Computed values

| Compound | Space group | Functional | ΔH$_f$ [eV/atom] | measured |
|---|---|---|---|---|
| FeO | Amm2 | r²SCAN+U | -1.25 | FeO (Fm-3m): formation enthalpy = -1.41 eV/atom |